DFT (r2SCAN) gives Mg2AuZn (space group P21/m) an orbital-resolved DOS at E_F for Au 5d (eV⁻¹ per Au atom) of 0.039 and an orbital-resolved DOS at E_F for Zn 3d (eV⁻¹ per Zn atom) of 0.004.
r2SCAN+rVV10 with HSE06 band edges gives the Cd vacancy in cadmium sulfide (space group P6_3mc) (2b position, fractional coordinates 1/3, 2/3, 0.25) (remark: further charges may be stable) a (0/2+) charge transition level above the VBM of 0.62 eV, a (0/2+) charge transition level below the CBM of 1.56 eV, a (2-/1-) charge transition level above the VBM of 1.23 eV and a (2-/1-) charge transition level below the CBM of 0.95 eV.
DFT (r2SCAN) gives Sr2CuMnO3S (space group P4/nmm) (remark: the magnetic order is undecided) a magnetic moment of 0.50 μB per atom.
r2SCAN+rVV10 gives NH4AgMoS4 (space group I-4) a V_zz(N) of 0.01 ×10²¹ V/m², a η_Q(N) of 0.00, a size of the N NMR quadrupolar coupling C_Q of 0.0050 MHz, a maximum nitrogen nuclear quadrupole resonance (NQR) frequency of 0.0037 MHz, a V_zz(H) of 3.05 ×10²¹ V/m² and a η_Q(H) of 0.01.
r2SCAN+SOC gives MnAlSbS (space group R3m) (remark: not the ground state) a maximum site-projected spin moment of 4.449 μB and a highest atom-resolved orbital moment m_L in absolute value of 0.002 μB.
r2SCAN+rVV10 with HSE06 band edges gives Pnma TcP3(100) on P42/mnm SnO2(110) a valence band offset E_v(TcP3) − E_v(SnO2) of 2.71 eV and a conduction band offset E_c(TcP3) − E_c(SnO2) of 0.807 eV.
DFT (r2SCAN) predicts that Sr2Ti6O11N2 (space group Cm) (remark: signs depend on the cell's orientation) has a piezoelectric charge constant (d11) of -2.1 pC/N, a piezoelectric charge constant (d12) of 2.2 pC/N, a piezoelectric charge constant (d13) of -5.3 pC/N, a piezoelectric charge constant (d15) of 6.0 pC/N, a piezoelectric charge constant (d24) of 4.9 pC/N and a piezoelectric charge constant (d26) of -8.5 pC/N.
DFT (r2SCAN) gives Ni9Al2Sb (space group P4/mmm) an orbital-resolved DOS at E_F for Ni 3d (eV⁻¹ per Ni atom) of 0.57, an orbital-resolved DOS at E_F for Al 3p (eV⁻¹ per Al atom) of 0.088, an orbital-resolved DOS at E_F for Sb 5s (eV⁻¹ per Sb atom) of 0.007 and an orbital-resolved DOS at E_F for Sb 5p (eV⁻¹ per Sb atom) of 0.11.